Calculated properties

r2SCAN+rVV10 run on SnCsSe₃ in P1̄, #2 finished: cell volume V (Z = 2) = 337.8 Å³, volume per atom = 33.78 Å³
DFT (r2SCAN) run on Ga₅Mg in C2/m, #12 finished: cell volume V = 217.9 Å³, number of formula units Z = 2, volume per atom = 18.16 Å³
r2SCAN+D3 run on Gd2CuO4 in I4/mmm finished: cell volume V (Z = 2) = 176.5 Å³
DFT (PBEsol) run on Sn₂MgO₃ in Cmc2₁, #36 finished: cell volume V = 406.0 Å³, number of formula units Z = 4